First-principles data

Q: What does r²SCAN+rVV10 with HSE06 band edges give for KSnAs (10-10) (P63mc)/BaTiO3 (100) (P4mm)?
A: The valence band offset (KSnAs relative to BaTiO3) is 3.36 eV and the conduction band offset (KSnAs relative to BaTiO3) is 0.935 eV.

Task: estimate the r²SCAN+rVV10 with HSE06 band edges result for YAlO3 (100) (Pnma)/RuIn3 (101) (P42/mnm).
Answer: valence band offset (YAlO3 relative to RuIn3) -4.21 eV and conduction band offset (YAlO3 relative to RuIn3) 2.58 eV

Q: What does r²SCAN+rVV10 with HSE06 band edges give for F-43m TiCoSb(110) on P63/mmc InGaO3(11-20)?
A: The valence band offset (TiCoSb relative to InGaO3) is 2.76 eV and the conduction band offset (TiCoSb relative to InGaO3) is 0.859 eV.

Q: What does r²SCAN+rVV10 with HSE06 band edges give for P42/mnm FeF2(101) on Ibam SiS2(100)?
A: The valence band offset (FeF2 relative to SiS2) is 1.71 eV and the conduction band offset (FeF2 relative to SiS2) is 1.54 eV.

Q: What does r²SCAN+rVV10 with HSE06 band edges give for HfZrO4 (001) (P21) [ferroelectric hafnia (100)]/BaSiF6 (10-10) (R-3m)?
A: The valence band offset (HfZrO4 relative to BaSiF6) is 2.55 eV and the conduction band offset (HfZrO4 relative to BaSiF6) is -2.05 eV.

Q: What does r²SCAN+rVV10 with HSE06 band edges give for BaO (100) (Fm-3m)/SrMg2As2 (0001) (P-3m1)?
A: The valence band offset (BaO relative to SrMg2As2) is -2.07 eV and the conduction band offset (BaO relative to SrMg2As2) is -0.70 eV.

Task: estimate the hybrid DFT (HSE06) result for CdS (110) (F-43m)/AlGaAs2 (112) (P-4m2) [zincblende (110)], lattice match 2 (remark: not checked against measurements).
Answer: valence band offset (CdS relative to AlGaAs2) -1.25 eV and conduction band offset (CdS relative to AlGaAs2) -0.90 eV

Task: estimate the r²SCAN+rVV10 with HSE06 band edges result for BaTe (100) (Fm-3m)/HfZrO4 (001) (P-1) [baddeleyite (001)].
Answer: valence band offset (BaTe relative to HfZrO4) 2.53 eV and conduction band offset (BaTe relative to HfZrO4) -0.793 eV

Task: estimate the r²SCAN+rVV10 with HSE06 band edges result for AgAlS2 (101) (I-42d)/LaCuO2 (01-12) (R-3m).
Answer: valence band offset (AgAlS2 relative to LaCuO2) 0.42 eV and conduction band offset (AgAlS2 relative to LaCuO2) -0.20 eV

Q: What does r²SCAN+rVV10 with HSE06 band edges give for WS2 (0001) (P63/mmc)/SrF2 (111) (Fm-3m)?
A: The valence band offset (WS2 relative to SrF2) is 4.24 eV and the conduction band offset (WS2 relative to SrF2) is -3.32 eV.

Q: What does r²SCAN+rVV10 with HSE06 band edges give for Ia-3 La2O3(110) on P-4m2 InGaAs2(100) [zincblende (110)], fit 2?
A: The valence band offset (La2O3 relative to InGaAs2) is -2.79 eV and the conduction band offset (La2O3 relative to InGaAs2) is 1.56 eV.

Q: What does r²SCAN+rVV10 with HSE06 band edges give for AlGaAs2 (001) (P-4m2) [zincblende (100)]/BeTe (100) (F-43m), lattice match 2 (remark: not checked against measurements)?
A: The valence band offset (AlGaAs2 relative to BeTe) is -0.30 eV and the conduction band offset (AlGaAs2 relative to BeTe) is -0.93 eV.

Q: What does r²SCAN+rVV10 with HSE06 band edges give for InGaP2 (112) (P-4m2) [zincblende (110)]/AlAs (110) (F-43m) (remark: not checked against measurements)?
A: The valence band offset (InGaP2 relative to AlAs) is 0.20 eV and the conduction band offset (InGaP2 relative to AlAs) is 0.01 eV.

Q: What does r²SCAN+rVV10 with HSE06 band edges give for GaAs (110) (F-43m)/BiGaO3 (001) (Pcca)?
A: The valence band offset (GaAs relative to BiGaO3) is 2.29 eV and the conduction band offset (GaAs relative to BiGaO3) is 0.66 eV.

Task: estimate the r²SCAN+rVV10 with HSE06 band edges result for PbZrO3 (100) (Pbam)/WS2 (0001) (P63/mmc).
Answer: valence band offset (PbZrO3 relative to WS2) -0.03 eV and conduction band offset (PbZrO3 relative to WS2) 2.00 eV

Task: estimate the r²SCAN+rVV10 with HSE06 band edges result for SrMg2As2 (10-11) (P-3m1)/BaS3 (100) (P-421m).
Answer: valence band offset (SrMg2As2 relative to BaS3) 1.50 eV and conduction band offset (SrMg2As2 relative to BaS3) 0.905 eV

Q: What does r²SCAN+rVV10 with HSE06 band edges give for RbLuS2 (0001) (R-3m)/GaS (0001) (P63/mmc)?
A: The valence band offset (RbLuS2 relative to GaS) is 1.84 eV and the conduction band offset (RbLuS2 relative to GaS) is 2.79 eV.

Q: What does r²SCAN+rVV10 with HSE06 band edges give for AlInAs2 (001) (P-4m2) [zincblende (100)]/BiOF (001) (P4/nmm)?
A: The valence band offset (AlInAs2 relative to BiOF) is 3.25 eV.

Task: estimate the r²SCAN+rVV10 with HSE06 band edges result for Li2Se (111) (Fm-3m)/Al2O3 (0001) (R-3c).
Answer: valence band offset (Li2Se relative to Al2O3) 2.19 eV and conduction band offset (Li2Se relative to Al2O3) -2.33 eV

Task: estimate the r²SCAN+rVV10 with HSE06 band edges result for ZrSe3 (001) (P21/m)/HfGeTe4 (010) (Cmc21).
Answer: valence band offset (ZrSe3 relative to HfGeTe4) -1.04 eV and conduction band offset (ZrSe3 relative to HfGeTe4) -0.75 eV

Task: estimate the r²SCAN+rVV10 with HSE06 band edges result for LiO (0001) (P63/mmc)/Li2O (111) (Fm-3m).
Answer: valence band offset (LiO relative to Li2O) -0.37 eV and conduction band offset (LiO relative to Li2O) -2.67 eV

Q: What does r²SCAN+rVV10 with HSE06 band edges give for BaSe (100) (Fm-3m)/Ca2Ge (100) (Pnma)?
A: The valence band offset (BaSe relative to Ca2Ge) is -2.39 eV and the conduction band offset (BaSe relative to Ca2Ge) is -0.421 eV.

Q: What does r²SCAN+rVV10 with HSE06 band edges give for Pnma SrHfO3(001) on I-42d CuGaSe2(110)?
A: The valence band offset (SrHfO3 relative to CuGaSe2) is -3.01 eV and the conduction band offset (SrHfO3 relative to CuGaSe2) is 1.37 eV.

Q: What does r²SCAN+rVV10 with HSE06 band edges give for PbSe (110) (Fm-3m)/InAs (110) (F-43m)?
A: The valence band offset (PbSe relative to InAs) is 0.101 eV.

Task: estimate the r²SCAN+rVV10 with HSE06 band edges result for CuAlS2 (101) (I-42d)/GaAs (110) (F-43m).
Answer: valence band offset (CuAlS2 relative to GaAs) -0.795 eV and conduction band offset (CuAlS2 relative to GaAs) 1.03 eV

Q: What does r²SCAN+rVV10 with HSE06 band edges give for PbSe (100) (Fm-3m)/ZnSe (110) (F-43m)?
A: The valence band offset (PbSe relative to ZnSe) is 1.06 eV and the conduction band offset (PbSe relative to ZnSe) is -0.968 eV.

Q: What does r²SCAN+rVV10 with HSE06 band edges give for Dy2O3 (110) (Ia-3)/SrTiO3 (110) (Pm-3m) (remark: 4f levels left out)?
A: The valence band offset (Dy2O3 relative to SrTiO3) is 0.63 eV and the conduction band offset (Dy2O3 relative to SrTiO3) is 2.79 eV.

Task: estimate the r²SCAN+rVV10 with HSE06 band edges result for P63mc CdS(11-20) on Pnnm OsSb2(010).
Answer: valence band offset (CdS relative to OsSb2) -1.14 eV and conduction band offset (CdS relative to OsSb2) 0.17 eV

Q: What does r²SCAN+rVV10 with HSE06 band edges give for Pm-3m Na3OCl(110) on Cmce BaSiN2(010)?
A: The valence band offset (Na3OCl relative to BaSiN2) is -1.52 eV and the conduction band offset (Na3OCl relative to BaSiN2) is -2.00 eV.

Task: estimate the r²SCAN+rVV10 with HSE06 band edges result for Pnma MoO3(100) on P42/nmc ZrO2(101), fit 3.
Answer: valence band offset (MoO3 relative to ZrO2) -1.63 eV and conduction band offset (MoO3 relative to ZrO2) -4.12 eV

Task: estimate the hybrid DFT (HSE06) result for Ge (110) (Fd-3m)/InGaP2 (112) (P-4m2) [zincblende (110)], lattice match 2 (remark: not checked against measurements).
Answer: valence band offset (Ge relative to InGaP2) 0.89 eV and conduction band offset (Ge relative to InGaP2) -0.19 eV

Task: estimate the r²SCAN+rVV10 with HSE06 band edges result for Ta3N5 (001) (Cmcm)/P (010) (Cmce).
Answer: valence band offset (Ta3N5 relative to P) -0.85 eV and conduction band offset (Ta3N5 relative to P) 1.00 eV